First-principles data

| compound | space group | system | theory | result | lab value |
|---|---|---|---|---|---|
| Ag4Sn3Se8 | R-3m, rhombohedral | - | r²SCAN+rVV10 | one-dimensional r.m.s. amplitude of vibration of silver atoms at 0 K 0.051 Å; one-dimensional r.m.s. amplitude of vibration of tin atoms at 0 K 0.041 Å; one-dimensional r.m.s. amplitude of vibration of selenium atoms at 0 K 0.046 Å | - |
| C12H12Br2CdN2O2 | P-1 | O vacancy, in equilibrium with the phases into which the crystal would decompose | r²SCAN+rVV10 with HSE06 band edges | formation energy at the VBM for charge state 0 0.23 eV | - |
| Cs3As4OCl6F7 | P1, triclinic | - | DFT-HSE06 | formation energy per atom -1.84 eV/atom | - |
| Ca2ZnN | Cmcm, orthorhombic | - | DFT-r2SCAN | V/N 20.4 Å³/atom | - |
| CsVI3 | P63/mmc, hexagonal | - | r²SCAN+U+rVV10 | antiferromagnetic transition temperature 27 K; mean-field ordering temperature 250 K; Weiss temperature -259 K | Néel temperature 32 K (CsNiCl3 type, interchain ordering) |
| Sc3Fe7B2 | P63/mmc, hexagonal | - | DFT-r2SCAN | net magnetization 1.06 μ_B/atom | - |
| Tl2ReCl6 | Fm-3m, cubic | - | r²SCAN+rVV10 shifted to the HSE06 gap | energy at which direct absorption first reaches 10 per micrometre 3.16 eV; α_dir(589 nm) 0.00 per μm; ideal solar cell efficiency for a 0.5 μm thick absorber with direct absorption only 1.9 % | - |
| YTc2 | P63/mmc, hexagonal | - | DFT-r2SCAN | calculated density 8.60 g/cm^3 | - |
| Sc2Ni17C3 | R-3m | - | DFT-r2SCAN | Fermi-level density of states 0.77 per eV per atom | - |
| Fr2Pb2S3 | I213, cubic | - | r²SCAN+rVV10 | avg. Bader vol. (Fr) 45.1 Å³; avg. Bader vol. (Pb) 37.7 Å³; avg. Bader vol. (S) 36.1 Å³ | - |
| titanium sesquioxide (Ti2O3) | Cc, monoclinic | - | r²SCAN+U | site magnetic moment (max.) 0.68 μ_B; magnetization 0.00 T; energy gain of the FM state over the most stable alternative spin configuration -37 meV per magnetic atom | - |
| TiNbAlN | P-6m2, hexagonal | - | r²SCAN+SOC | mean density of states in a window of roughly ±0.4 eV centred on EF 0.429 states/eV per atom | - |